DFT results

| Crystal | Symmetry | System | Theory | Result |
|---|---|---|---|---|
| TiInBa2S5 | No. 36 | - | r²SCAN+rVV10 | one-dimensional rms displacement of Ba atoms at 298 K 0.100 Å; one-dimensional rms displacement of In atoms at 298 K 0.105 Å; one-dimensional rms displacement of Ti atoms at 298 K 0.096 Å; one-dimensional rms displacement of S atoms at 298 K 0.104 Å |
| Mo2VP3 | No. 155 | - | PBEsol+DMFT | computed band-gap energy 0.0 eV |
| Rb2Ag2MgCl6 | R-3m | - | r²SCAN+rVV10 | electron band mass 0.39 m0 |
| InZn3O4 | No. 121 | spin-orbit: if heavy | r²SCAN with the coupling to phonons | linear specific heat coefficient γ_el (r2SCAN, incl. any SOC correction) 3.53 mJ/(mol K²) |